crystal & symmetry & functional & remark & result \\
\hline
NbIrSi & Pnma & r2SCAN + SOC & The undoped crystal's own electrons and holes change the coefficient by 10 μV/K or more up to 10²¹ per cm³ at 300 K, up to 10²¹ at 600 K and up to 10²¹ at 900 K, and the second set's often at heavier doping and lower temperature too. Those values, of which some even have their sign reversed, hang on the overlap, and on giving electrons and holes the same relaxation time. HSE06 gives these bands no gap & intrinsic electrical conductivity divided by the relaxation time at 300 K 59 ×10¹⁸ per Ω m s; intrinsic electrical conductivity divided by the relaxation time at 600 K 59 ×10¹⁸ per Ω m s; intrinsic electrical conductivity divided by the relaxation time at 900 K 61 ×10¹⁸ per Ω m s \\
BaAgP & P63/mmc & r2SCAN + SOC & The undoped crystal's own electrons and holes change the coefficient by 10 μV/K or more up to 10¹⁸ per cm³ at 600 K and up to 10¹⁹ at 900 K, and the second set's often at heavier doping and lower temperature too. Those values hang on the gap, and on giving electrons and holes the same relaxation time. r2SCAN usually makes a gap too narrow. HSE06 gives these bands a gap of 0.74 eV & intrinsic electrical conductivity divided by the relaxation time at 300 K 0.00099 ×10¹⁸ per Ω m s; intrinsic electrical conductivity divided by the relaxation time at 600 K 0.15 ×10¹⁸ per Ω m s; intrinsic electrical conductivity divided by the relaxation time at 900 K 1.0 ×10¹⁸ per Ω m s \\
RbAgF3 & I4/mcm & r2SCAN + SOC & The undoped crystal's own electrons and holes change the coefficient by 10 μV/K or more up to 10²¹ per cm³ at 300 K, up to 10²¹ at 600 K and up to 10²¹ at 900 K, and the second set's often at heavier doping and lower temperature too. Those values, of which some even have their sign reversed, hang on the overlap, and on giving electrons and holes the same relaxation time. r2SCAN can close a real gap. HSE06 gives these bands no gap & intrinsic electrical conductivity in the a direction divided by the relaxation time at 300 K 100 ×10¹⁸ per Ω m s; intrinsic electrical conductivity in the a direction divided by the relaxation time at 600 K 110 ×10¹⁸ per Ω m s; intrinsic electrical conductivity in the a direction divided by the relaxation time at 900 K 110 ×10¹⁸ per Ω m s; undoped electrical conductivity over relaxation time along the c axis at 300 K 190 ×10¹⁸ per Ω m s; undoped electrical conductivity over relaxation time along the c axis at 600 K 190 ×10¹⁸ per Ω m s; undoped electrical conductivity over relaxation time along the c axis at 900 K 180 ×10¹⁸ per Ω m s \\
CsAg3Se2 & C2/m & HSE06 + SOC & - & intrinsic conductivity per unit relaxation time (σ/τ) along the best-conducting principal axis at T = 600 K 0.00071 ×10¹⁸ per Ω m s; intrinsic conductivity per unit relaxation time (σ/τ) along the best-conducting principal axis at T = 900 K 0.024 ×10¹⁸ per Ω m s; intrinsic conductivity per relaxation time σ/τ at 600 K along the second most conductive axis 0.00049 ×10¹⁸ per Ω m s; intrinsic conductivity per relaxation time σ/τ at 900 K along the second most conductive axis 0.019 ×10¹⁸ per Ω m s; σ/τ (no doping, third principal direction, T = 600 K) 0.00044 ×10¹⁸ per Ω m s; σ/τ (no doping, third principal direction, T = 900 K) 0.016 ×10¹⁸ per Ω m s \\
HfIr3B4 & P63/m & HSE06 + SOC & - & intrinsic electrical conductivity divided by the relaxation time at 300 K 140 ×10¹⁸ per Ω m s; intrinsic electrical conductivity divided by the relaxation time at 600 K 140 ×10¹⁸ per Ω m s; intrinsic electrical conductivity divided by the relaxation time at 900 K 130 ×10¹⁸ per Ω m s \\
YPtGe2 & Immm & r2SCAN + SOC & The undoped crystal's own electrons and holes change the coefficient by 10 μV/K or more up to 10²¹ per cm³ at 300 K, up to 10²¹ at 600 K and up to 10²¹ at 900 K, and the second set's often at heavier doping and lower temperature too. Those values hang on the overlap, and on giving electrons and holes the same relaxation time. HSE06 gives these bands no gap & intrinsic electrical conductivity in the a direction divided by the relaxation time at 300 K 310 ×10¹⁸ per Ω m s; intrinsic electrical conductivity in the a direction divided by the relaxation time at 600 K 310 ×10¹⁸ per Ω m s; intrinsic electrical conductivity in the a direction divided by the relaxation time at 900 K 320 ×10¹⁸ per Ω m s; conductivity-to-relaxation-time ratio (undoped, b direction, 300 K) 90 ×10¹⁸ per Ω m s; conductivity-to-relaxation-time ratio (undoped, b direction, 600 K) 89 ×10¹⁸ per Ω m s; conductivity-to-relaxation-time ratio (undoped, b direction, 900 K) 91 ×10¹⁸ per Ω m s \\
tungsten monohydride & P63/mmc & r2SCAN + SOC & The undoped crystal's own electrons and holes change the coefficient by 10 μV/K or more up to 10²¹ per cm³ at 300 K, up to 10²¹ at 600 K and up to 10²¹ at 900 K, and the second set's often at heavier doping and lower temperature too. Those values hang on the overlap, and on giving electrons and holes the same relaxation time. r2SCAN can close a real gap & intrinsic electrical conductivity in the a direction divided by the relaxation time at 300 K 210 ×10¹⁸ per Ω m s; intrinsic electrical conductivity in the a direction divided by the relaxation time at 600 K 220 ×10¹⁸ per Ω m s; intrinsic electrical conductivity in the a direction divided by the relaxation time at 900 K 220 ×10¹⁸ per Ω m s; undoped electrical conductivity over relaxation time along the c axis at 300 K 680 ×10¹⁸ per Ω m s; undoped electrical conductivity over relaxation time along the c axis at 600 K 700 ×10¹⁸ per Ω m s; undoped electrical conductivity over relaxation time along the c axis at 900 K 710 ×10¹⁸ per Ω m s \\
BiSbTe3 & P21/m & HSE06 + SOC & - & intrinsic conductivity per unit relaxation time (σ/τ) along the best-conducting principal axis at T = 300 K 0.0094 ×10¹⁸ per Ω m s; intrinsic conductivity per unit relaxation time (σ/τ) along the best-conducting principal axis at T = 600 K 0.65 ×10¹⁸ per Ω m s; intrinsic conductivity per unit relaxation time (σ/τ) along the best-conducting principal axis at T = 900 K 3.1 ×10¹⁸ per Ω m s; intrinsic conductivity per relaxation time σ/τ at 300 K along the second most conductive axis 0.0075 ×10¹⁸ per Ω m s; intrinsic conductivity per relaxation time σ/τ at 600 K along the second most conductive axis 0.47 ×10¹⁸ per Ω m s; intrinsic conductivity per relaxation time σ/τ at 900 K along the second most conductive axis 2.1 ×10¹⁸ per Ω m s \\
Li4SrN2 & I41/amd & r2SCAN + SOC & The undoped crystal's own electrons and holes change the coefficient by 10 μV/K or more up to 10¹⁸ per cm³ at 900 K, and the second set's often at heavier doping and lower temperature too. Those values hang on the gap, and on giving electrons and holes the same relaxation time. r2SCAN usually makes a gap too narrow. HSE06 gives these bands a gap of 1.83 eV & intrinsic electrical conductivity in the a direction divided by the relaxation time at 900 K 0.0036 ×10¹⁸ per Ω m s; undoped electrical conductivity over relaxation time along the c axis at 900 K 0.0045 ×10¹⁸ per Ω m s \\
Ruddlesden–Popper Ba3Hf2S7 & I4/mmm & r2SCAN + SOC & The undoped crystal's own electrons and holes change the coefficient by 10 μV/K or more up to 10¹⁸ per cm³ at 900 K, and the second set's often at heavier doping and lower temperature too. Those values hang on the gap, and on giving electrons and holes the same relaxation time. r2SCAN usually makes a gap too narrow. HSE06 gives these bands a gap of 1.49 eV & intrinsic electrical conductivity divided by the relaxation time at 600 K 0.00056 ×10¹⁸ per Ω m s; intrinsic electrical conductivity divided by the relaxation time at 900 K 0.028 ×10¹⁸ per Ω m s \\
Ca3GaAs3 & Pnma & r2SCAN + SOC & The undoped crystal's own electrons and holes change the coefficient by 10 μV/K or more up to 10¹⁹ per cm³ at 900 K, and the second set's often at heavier doping and lower temperature too. Those values hang on the gap, and on giving electrons and holes the same relaxation time. r2SCAN usually makes a gap too narrow. HSE06 gives these bands a gap of 0.95 eV & intrinsic electrical conductivity divided by the relaxation time at 600 K 0.0069 ×10¹⁸ per Ω m s; intrinsic electrical conductivity divided by the relaxation time at 900 K 0.12 ×10¹⁸ per Ω m s \\
IrGa3 & P42/mnm & r2SCAN + SOC & The undoped crystal's own electrons and holes change the coefficient by 10 μV/K or more up to 10²⁰ per cm³ at 300 K, up to 10²⁰ at 600 K and up to 10²¹ at 900 K, and the second set's often at heavier doping and lower temperature too. Those values, of which some even have their sign reversed, hang on the gap, and on giving electrons and holes the same relaxation time. HSE06 gives these bands no gap & intrinsic electrical conductivity in the a direction divided by the relaxation time at 300 K 1.0 ×10¹⁸ per Ω m s; intrinsic electrical conductivity in the a direction divided by the relaxation time at 600 K 2.9 ×10¹⁸ per Ω m s; intrinsic electrical conductivity in the a direction divided by the relaxation time at 900 K 5.8 ×10¹⁸ per Ω m s; undoped electrical conductivity over relaxation time along the c axis at 300 K 1.9 ×10¹⁸ per Ω m s; undoped electrical conductivity over relaxation time along the c axis at 600 K 6.2 ×10¹⁸ per Ω m s; undoped electrical conductivity over relaxation time along the c axis at 900 K 13 ×10¹⁸ per Ω m s \\
YAg3Te3 & R-3 & r2SCAN + SOC & - & intrinsic electrical conductivity divided by the relaxation time at 600 K 5e-05 ×10¹⁸ per Ω m s; intrinsic electrical conductivity divided by the relaxation time at 900 K 0.0048 ×10¹⁸ per Ω m s \\
ZnTa2N4 & Fd-3m & HSE06 + SOC & - & intrinsic electrical conductivity divided by the relaxation time at 600 K 0.00012 ×10¹⁸ per Ω m s; intrinsic electrical conductivity divided by the relaxation time at 900 K 0.0086 ×10¹⁸ per Ω m s \\
Rb2HgSnTe4 & I-42m & HSE06 + SOC & - & intrinsic electrical conductivity divided by the relaxation time at 600 K 0.00024 ×10¹⁸ per Ω m s; intrinsic electrical conductivity divided by the relaxation time at 900 K 0.012 ×10¹⁸ per Ω m s \\
NaAlGe & P4/nmm & r2SCAN + SOC & The undoped crystal's own electrons and holes change the coefficient by 10 μV/K or more up to 10²⁰ per cm³ at 300 K, up to 10²¹ at 600 K and up to 10²¹ at 900 K, and the second set's often at heavier doping and lower temperature too. Those values hang on the overlap, and on giving electrons and holes the same relaxation time. r2SCAN can close a real gap. HSE06 gives these bands no gap & intrinsic electrical conductivity divided by the relaxation time at 300 K 38 ×10¹⁸ per Ω m s; intrinsic electrical conductivity divided by the relaxation time at 600 K 42 ×10¹⁸ per Ω m s; intrinsic electrical conductivity divided by the relaxation time at 900 K 48 ×10¹⁸ per Ω m s \\
CoB & Pnma & r2SCAN + SOC & The undoped crystal's own electrons and holes change the coefficient by 10 μV/K or more up to 10²¹ per cm³ at 300 K, up to 10²¹ at 600 K and up to 10²¹ at 900 K, and the second set's often at heavier doping and lower temperature too. Those values, of which some even have their sign reversed, hang on the overlap, and on giving electrons and holes the same relaxation time. r2SCAN can close a real gap. HSE06 gives these bands a gap of 0.11 eV & intrinsic electrical conductivity divided by the relaxation time at 300 K 10 ×10¹⁸ per Ω m s; intrinsic electrical conductivity divided by the relaxation time at 600 K 22 ×10¹⁸ per Ω m s; intrinsic electrical conductivity divided by the relaxation time at 900 K 36 ×10¹⁸ per Ω m s \\
yttrium diselenide & P21/c & r2SCAN + SOC & The undoped crystal's own electrons and holes change the coefficient by 10 μV/K or more up to 10¹⁹ per cm³ at 600 K and up to 10¹⁹ at 900 K, and the second set's often at heavier doping and lower temperature too. Those values hang on the gap, and on giving electrons and holes the same relaxation time. r2SCAN usually makes a gap too narrow. HSE06 gives these bands a gap of 0.54 eV & intrinsic electrical conductivity divided by the relaxation time at 300 K 0.024 ×10¹⁸ per Ω m s; intrinsic electrical conductivity divided by the relaxation time at 600 K 0.80 ×10¹⁸ per Ω m s; intrinsic electrical conductivity divided by the relaxation time at 900 K 3.0 ×10¹⁸ per Ω m s \\
La6Ge3S14 & P3 & r2SCAN + SOC & - & intrinsic electrical conductivity in the a direction divided by the relaxation time at 900 K 0.00039 ×10¹⁸ per Ω m s; undoped electrical conductivity over relaxation time along the c axis at 900 K 0.0012 ×10¹⁸ per Ω m s \\
YSbSe3 & P21/m & HSE06 + SOC & - & intrinsic conductivity per unit relaxation time (σ/τ) along the best-conducting principal axis at T = 600 K 3.8e-05 ×10¹⁸ per Ω m s; intrinsic conductivity per unit relaxation time (σ/τ) along the best-conducting principal axis at T = 900 K 0.0043 ×10¹⁸ per Ω m s; intrinsic conductivity per relaxation time σ/τ at 600 K along the second most conductive axis 2.8e-05 ×10¹⁸ per Ω m s; intrinsic conductivity per relaxation time σ/τ at 900 K along the second most conductive axis 0.0026 ×10¹⁸ per Ω m s; σ/τ (no doping, third principal direction, T = 600 K) 9.5e-06 ×10¹⁸ per Ω m s; σ/τ (no doping, third principal direction, T = 900 K) 0.00079 ×10¹⁸ per Ω m s \\
ruthenium tribromide & Pmmn & r2SCAN + SOC & The undoped crystal's own electrons and holes change the coefficient by 10 μV/K or more up to 10²⁰ per cm³ at 300 K, up to 10²¹ at 600 K and up to 10²¹ at 900 K, and the second set's often at heavier doping and lower temperature too. Those values, of which some even have their sign reversed, hang on the gap, and on giving electrons and holes the same relaxation time. r2SCAN usually makes a gap too narrow. HSE06 gives these bands a gap of 1.11 eV; The holes are so heavy that they may hop rather than move in bands, which the calculation assumes & intrinsic electrical conductivity divided by the relaxation time at 300 K 0.41 ×10¹⁸ per Ω m s; intrinsic electrical conductivity divided by the relaxation time at 600 K 3.6 ×10¹⁸ per Ω m s; intrinsic electrical conductivity divided by the relaxation time at 900 K 7.8 ×10¹⁸ per Ω m s \\
Ba2Mg2Sb3 & C2/m & r2SCAN + SOC & The undoped crystal's own electrons and holes change the coefficient by 10 μV/K or more up to 10¹⁸ per cm³ at 600 K and up to 10¹⁹ at 900 K, and the second set's often at heavier doping and lower temperature too. Those values hang on the gap, and on giving electrons and holes the same relaxation time. r2SCAN usually makes a gap too narrow. HSE06 gives these bands a gap of 0.68 eV & intrinsic conductivity per unit relaxation time (σ/τ) along the best-conducting principal axis at T = 300 K 0.00072 ×10¹⁸ per Ω m s; intrinsic conductivity per unit relaxation time (σ/τ) along the best-conducting principal axis at T = 600 K 0.16 ×10¹⁸ per Ω m s; intrinsic conductivity per unit relaxation time (σ/τ) along the best-conducting principal axis at T = 900 K 1.1 ×10¹⁸ per Ω m s; intrinsic conductivity per relaxation time σ/τ at 300 K along the second most conductive axis 0.00037 ×10¹⁸ per Ω m s; intrinsic conductivity per relaxation time σ/τ at 600 K along the second most conductive axis 0.074 ×10¹⁸ per Ω m s; intrinsic conductivity per relaxation time σ/τ at 900 K along the second most conductive axis 0.46 ×10¹⁸ per Ω m s \\
InSiTe3 & P-31m & r2SCAN + SOC & The undoped crystal's own electrons and holes change the coefficient by 10 μV/K or more up to 10¹⁸ per cm³ at 600 K and up to 10¹⁹ at 900 K, and the second set's often at heavier doping and lower temperature too. Those values, of which some even have their sign reversed, hang on the gap, and on giving electrons and holes the same relaxation time. r2SCAN usually makes a gap too narrow. HSE06 gives these bands a gap of 0.81 eV & intrinsic electrical conductivity divided by the relaxation time at 300 K 3.8e-05 ×10¹⁸ per Ω m s; intrinsic electrical conductivity divided by the relaxation time at 600 K 0.027 ×10¹⁸ per Ω m s; intrinsic electrical conductivity divided by the relaxation time at 900 K 0.34 ×10¹⁸ per Ω m s \\
Zr2Pd2InSb & I-42d & r2SCAN + SOC & The undoped crystal's own electrons and holes change the coefficient by 10 μV/K or more up to 10¹⁹ per cm³ at 600 K and up to 10²⁰ at 900 K, and the second set's often at heavier doping and lower temperature too. Those values, of which some even have their sign reversed, hang on the gap, and on giving electrons and holes the same relaxation time. HSE06 gives these bands a gap of 0.63 eV & intrinsic electrical conductivity in the a direction divided by the relaxation time at 300 K 0.00013 ×10¹⁸ per Ω m s; intrinsic electrical conductivity in the a direction divided by the relaxation time at 600 K 0.071 ×10¹⁸ per Ω m s; intrinsic electrical conductivity in the a direction divided by the relaxation time at 900 K 0.76 ×10¹⁸ per Ω m s; undoped electrical conductivity over relaxation time along the c axis at 300 K 0.00013 ×10¹⁸ per Ω m s; undoped electrical conductivity over relaxation time along the c axis at 600 K 0.069 ×10¹⁸ per Ω m s; undoped electrical conductivity over relaxation time along the c axis at 900 K 0.68 ×10¹⁸ per Ω m s \\